DFT results

[mBEEF] CaCoGe (space group P4/nmm, tetragonal) (remark: doubtful: it relaxed to a cell whose proportions differ from the given one's by over 8%): conventional cell volume = 120.1 Å³, number of atoms in the cell = 6
[PBEsol] Cu3Si (space group Pmm2): conventional cell volume (4 atoms) = 46.47 Å³, volume per atom = 11.62 Å³